Computed values

According to r2SCAN, SrCu(CO3)2 [P-1, No. 2] has an elastic constant C11 of 210 GPa, an elastic constant C12 of 67.3 GPa, an elastic constant C13 of 56.8 GPa, an elastic constant C22 of 86.0 GPa, an elastic constant C23 of 46.2 GPa and an elastic constant C33 of 77.0 GPa.
According to r2SCAN+rVV10, C8H23AgN2O5 [P-1, No. 2] has an elastic constant C45 of 0.1 GPa, an elastic constant C46 of 1.1 GPa and an elastic constant C56 of -0.7 GPa.
At the r2SCAN level, La5CoAl2 [Pbam] shows an elastic constant C44 of 25.5 GPa, an elastic constant C55 of 22.1 GPa and an elastic constant C66 of 13.2 GPa.
According to r2SCAN, Mo2Ir3Zn [P4/mmm, No. 123] has an elastic constant C11 of 557 GPa, an elastic constant C12 of 111 GPa, an elastic constant C13 of 211 GPa, an elastic constant C33 of 389 GPa, an elastic constant C44 of 180 GPa and an elastic constant C66 of 112 GPa.
At the r2SCAN level, PrSbO4 [P21/c, No. 14] shows an elastic constant C46 of 2.5 GPa.
According to r2SCAN, K3ErSi3O8(OH)2 [Pnma, No. 62] has an elastic constant C44 of 17.1 GPa, an elastic constant C55 of 33.9 GPa and an elastic constant C66 of 33.4 GPa.
At the r2SCAN level, Sr3Cu4Ge4 [Immm, No. 71] shows an elastic constant C44 of 39.0 GPa, an elastic constant C55 of 36.7 GPa and an elastic constant C66 of 33.3 GPa.
According to r2SCAN+rVV10, Ba2CaSnSe4 [P2/m, No. 10] has an elastic constant C46 of 14.1 GPa.
At the r2SCAN+rVV10 level, NH4CH2NS2 [Pca21, No. 29] shows an elastic constant C44 of 7.7 GPa, an elastic constant C55 of 11.3 GPa and an elastic constant C66 of 7.2 GPa.
At the r2SCAN+rVV10 level, C4H5IN4O2 [P-1, No. 2] shows an elastic constant C44 of 8.0 GPa, an elastic constant C55 of 9.5 GPa, an elastic constant C66 of 6.0 GPa, an elastic constant C14 of -1.8 GPa, an elastic constant C15 of -1.1 GPa and an elastic constant C16 of 0.1 GPa.
At the r2SCAN level, MoNi6Cu [P4/mmm, No. 123] shows an elastic constant C11 of 312 GPa, an elastic constant C12 of 185 GPa, an elastic constant C13 of 192 GPa, an elastic constant C33 of 300 GPa, an elastic constant C44 of 143 GPa and an elastic constant C66 of 124 GPa.
At the r2SCAN level, Cu2Ga2Se3S [C2, No. 5] shows an elastic constant C11 of 117 GPa, an elastic constant C12 of 59.3 GPa, an elastic constant C13 of 43.3 GPa, an elastic constant C22 of 101 GPa, an elastic constant C23 of 59.1 GPa and an elastic constant C33 of 118 GPa.